[r²SCAN] CoFe₈Zr₃ [R3m]: EFG Vzz (Co) = -1.96 ×10²¹ V/m², ηQ(Co) = 0.00, modulus of the cobalt nuclear quadrupole coupling e²Qq/h = 19.9 MHz, Co NQR frequency ν_NQR (highest line) = 4.26 MHz
[r2SCAN+rVV10 and r2SCAN] Al₂ZnTe₃Se [P1]: largest squared electromechanical coupling factor for thickness-shear vibration = 0.2 %, maximum e31,f of a clamped film = 0.08 C/m², max. energy harvesting FoM = 0.08 GPa